Simulation summary

## CdIn2SnN4 (space group I-42m, No. 121)
HSEsol results
conventional cell volume: 242.3 Å³
number of formula units Z: 2

## Ca2Y3Ni10Ir2 (space group Imm2, No. 44)
r2SCAN meta-GGA results
conventional cell volume: 541.6 Å³
number of formula units Z: 2
volume per atom: 15.93 Å³

## In4Al3N4Sb3 (space group R3m, No. 160)
PET-OMAD-S (machine-learned potential) results
conventional cell volume (hexagonal axes, 42 atoms): 805.8 Å³

## LiMnAlH6 (space group P2_1/c, No. 14)
r2SCAN meta-GGA results
conventional cell volume: 286.2 Å³
number of formula units Z: 4
volume per atom: 7.950 Å³